formula & symmetry & system & method & ρ × λ parallel to the c axis [10⁻¹⁶ Ω m²] \\
\hline
LaAuInGe$_2$ & No. 119 & same cell size and shape as LaAuAgGe$_2$ & PBEsol & 7.077 \\
LaCuRhGe2 & I-4m2 & - & r²SCAN & 10.14 \\